Computed values

Compound & Space group & Theory & Result \\
\hline
Ag$_{3}$TaSe$_{2}$Te$_{2}$ & Cmm2 & DFT (PBEsol) & unit cell volume (Z = 2) 477.2 Å³ \\
La$_{2}$Ni$_{4}$Ga$_{5}$ & Fmmm & DFT (r2SCAN) & unit cell volume 754.2 Å³; number of formula units Z 4; volume per atom 17.14 Å³ \\
CsMn4As3 & P4/mmm & DFT (r2SCAN) & unit cell volume (Z = 1) 190.2 Å³; volume per atom 23.78 Å³ \\
ScNbGe & P4/nmm & DFT (r2SCAN) & volume of the conventional unit cell 114.1 Å³; number of atoms in the cell 6 \\